Compound & Symmetry & Case & Functional & Result \\
\hline
PtGeSe & Pca2$_{1}$, #29 & element: Ge & r2SCAN+rVV10, harmonic & lowest optical phonon at Γ (negative if imaginary) by r2SCAN 102 cm⁻¹; highest phonon at Γ without the LO shift by r2SCAN 264 cm⁻¹; lowest phonon among the waves that double the cell (negative if imaginary) by r2SCAN 61 cm⁻¹; most imaginary phonon (negative, or 0 if there is none) by r2SCAN 0 cm⁻¹; top of the phonon spectrum by r2SCAN 280 cm⁻¹; mean phonon frequency by r2SCAN 180 cm⁻¹ \\
ZrCl$_{3}$ (zirconium trichloride) & R$\bar{3}$c, #167 & - & r2SCAN+D4, harmonic & lowest optical phonon at Γ (negative if imaginary) by r2SCAN -287 cm⁻¹; highest phonon at Γ without the LO shift by r2SCAN 324 cm⁻¹; lowest phonon among the waves that double the cell (negative if imaginary) by r2SCAN -285 cm⁻¹; most imaginary phonon (negative, or 0 if there is none) by r2SCAN -287 cm⁻¹; top of the phonon spectrum by r2SCAN 352 cm⁻¹ \\